Simulation summary

PET-OMAD-S (machine-learned potential) gives Au (Fm-3m) a mean coefficient of linear thermal expansion at room temperature of 16.84 ppm/°C, a mean Gruneisen parameter ⟨γ⟩ (300 K) of 3.379, a Cp (300 K) of 25.78 J/(mol K) and a S(298.15 K) of 48.49 J/(mol K). Experimentally, it has a linear thermal expansion coefficient of 14.2 10⁻⁶/K (fcc, 293 K), a Grüneisen parameter of 2.9 (fcc, from thermal expansion, bulk modulus and heat capacity), a heat capacity of 25.2 J/(mol K) (293 K, pure) and a standard entropy of 11.4 cal/(mol K) (298 K, third-law calorimetry).

a learned potential, harmonic, on a structure that the potential relaxed and DFT didn't gives CsBa2Nb4N8 (I4/mmm, tetragonal) an upper edge divided by lower edge of the lowest-frequency gap in the phonon spectrum computed with a machine-learning force field (1 without a gap) of 1.1, a zero-point energy from a machine-learned potential of 60.6 meV/atom and a vibrational entropy at 298 K by a learned potential of 369 J/(mol K).

a learned potential, harmonic, at constant volume, on a structure that the potential relaxed and DFT didn't predicts that Re3SnAs4P2 (I4/mmm, tetragonal) (element: Sn) has a constant-volume heat capacity CV at 298 K (MLIP, harmonic approximation) of 227 J/(mol K).

DFT (PBEsol) gives SrZn5 (P6/mmm, hexagonal) a lowest zone-centre optic mode frequency (negative when imaginary) of 93.44 cm-1, a mean coefficient of linear thermal expansion at room temperature of 22.07 ppm/°C, an α⊥c(300 K) of 25.96 ppm/°C, a CTE ∥ c at room temperature of 14.30 ppm/°C, a mean Gruneisen parameter ⟨γ⟩ (300 K) of 1.888 and a Cp (300 K) of 151.92 J/(mol K).

PET-OMAD-S (machine-learned potential) predicts that Zr2TaB6 (R-3m, rhombohedral) has a mean coefficient of linear thermal expansion at room temperature of 6.394 ppm/°C, a mean Gruneisen parameter ⟨γ⟩ (300 K) of 1.550, a Cp (300 K) of 149.58 J/(mol K) and a S(298.15 K) of 121.32 J/(mol K).

DFT-LDA predicts that B2 caesium iodide (CsI) has a mean coefficient of linear thermal expansion at room temperature of 38.67 ppm/°C, a mean Gruneisen parameter ⟨γ⟩ (300 K) of 2.055, a Cp (300 K) of 53.10 J/(mol K) and a S(298.15 K) of 117.42 J/(mol K). Experimentally, it has a linear thermal expansion coefficient of 48 10⁻⁶/K (300 K), a Grüneisen parameter of 2 (expansion), a heat capacity of 52.2 J/(mol K) and a standard entropy of 123.1 J/(mol K) (B2, 298.15 K).

r2SCAN+rVV10, harmonic, at constant volume gives FrIF (I4/mmm, tetragonal) a harmonic vibrational heat capacity at 298 K calculated with r2SCAN of 72.9 J/(mol K).

PET-OMAD-S (machine-learned potential) predicts that In2AlN3 (P3m1, trigonal) has a lowest zone-centre optic mode frequency (negative when imaginary) of 69.24 cm-1, a mean coefficient of linear thermal expansion at room temperature of 3.892 ppm/°C, an α⊥c(300 K) of 5.110 ppm/°C, a CTE ∥ c at room temperature of 1.456 ppm/°C, a mean Gruneisen parameter ⟨γ⟩ (300 K) of 0.774 and a Cp (300 K) of 111.42 J/(mol K).

PET-OMat, harmonic (on a structure that the potential relaxed and DFT didn't) gives Fe2ReO6 (P42/mnm) an upper edge divided by lower edge of the lowest-frequency gap in the phonon spectrum computed with a machine-learning force field (1 without a gap) of 1.09, a zero-point energy from a machine-learned potential of 62.1 meV/atom, a vibrational entropy at 298 K by a learned potential of 177.3 J/(mol K) and a constant-volume heat capacity CV at 298 K (MLIP, harmonic approximation) of 177.3 J/(mol K).

r2SCAN, harmonic, at constant volume gives Lu2MnPt2 (Immm, orthorhombic) a harmonic vibrational heat capacity at 298 K calculated with r2SCAN of 121.0 J/(mol K).

DFT (PBEsol) predicts that SrCd2Sb2 (P-3m1, trigonal) has a lowest zone-centre optic mode frequency (negative when imaginary) of 42.74 cm-1, a mean coefficient of linear thermal expansion at room temperature of 14.49 ppm/°C, a mean Gruneisen parameter ⟨γ⟩ (300 K) of 1.340, a Cp (300 K) of 124.45 J/(mol K) and a S(298.15 K) of 240.05 J/(mol K).

PET-OMAD-S (machine-learned potential) predicts that SnGeO4 (I41md) has a mean coefficient of linear thermal expansion at room temperature of 5.808 ppm/°C, a mean Gruneisen parameter ⟨γ⟩ (300 K) of 1.186, a Cp (300 K) of 110.52 J/(mol K) and a S(298.15 K) of 100.98 J/(mol K).